Computed values

Compound, Space group, Method, Unit cell volume [Å³], Number of formula units Z
Hg3SeTe2, P3m1, DFT-r2SCAN, 200.9, 1